Computed values

1. Cl1 Fe1 O1 (Pmmn): r²SCAN+D4 unit cell volume 97.86 Å³, number of atoms in the cell 6
2. Sb3Te2Se (P-3m1): vdW-DF-cx cell volume 361.1 Å³, number of atoms in the cell 12, volume per atom 30.09 Å³